Calculated properties

- monoclinic Tl₂Tb₂HfSe₆ (thallium terbium hafnium selenide) [C2/m]: r2SCAN+rVV10 hole mass (normal to the ab plane) 0.23 m_e, hole mass (along b) 0.70 m_e, hole mass (along a) 0.95 m_e
- Ti5Ru4Rh [P4/mmm]: r2SCAN meta-GGA interband ε2 (0.5 eV) 42, interband ε2 (0.75 eV) 29, interband ε2 (1 eV) 26, interband ε2 (1.25 eV) 20, interband ε2 (1.5 eV) 21, interband ε2 (2 eV) 32